First-principles data

- Sc4IrCo2 in R-3m: PET-OMat-S (machine-learned potential) bulk modulus 99 GPa